First-principles data

formula & space group & method & remark & result \\
\hline
SiSn & Imm2 & DFT-r2SCAN & - & cell volume 228.6 Å³; number of formula units Z 4; volume per atom 28.57 Å³ \\
K$_2$NaInAs$_2$ & Ibam & r2SCAN+D3(BJ) & - & cell volume 682.6 Å³; number of atoms in the cell 24 \\
K$_2$Ag$_2$ZrS$_4$ & C222 & r2SCAN+rVV10 & - & cell volume (18 atoms) 464.9 Å³ \\
Mg$_4$SnTe$_5$ & Imm2 & DFT-r2SCAN & - & cell volume (20 atoms) 716.6 Å³ \\
MnFeNi$_2$ & I$\bar{4}$m2 & DFT-PBEsol & not the ground state & cell volume (Z = 2) 82.10 Å³; volume per atom 10.26 Å³ \\
Ga$_5$AlN$_6$ & Cmmm & GFN1-xTB (tight binding) & - & cell volume (Z = 2) 261.2 Å³ \\
HfH$_2$S$_2$ & C2/m & rev-vdW-DF2 & - & cell volume (10 atoms) 192.1 Å³ \\
BaCu$_3$ & R$\bar{3}$m & SOGGA11 & - & cell volume (hexagonal axes, Z = 3) 283.5 Å³ \\
Sc$_2$MgN & P6$_3$/mmc & DFT-r2SCAN & - & cell volume (8 atoms) 142.3 Å³ \\
HfFeH$_2$ & Cmmm & DFT-PBE & doubtful & cell volume 138.2 Å³; number of atoms in the cell 16; volume per atom 8.639 Å³ \\
BeZn$_3$S$_3$Se & R3m & DFT-PBEsol & - & cell volume (hexagonal axes) 448.1 Å³; number of atoms in the cell 24 \\
double perovskite LiSr$_2$OsO$_6$ & - & DFT-r2SCAN & - & cell volume 241.2 Å³; number of formula units Z 2 \\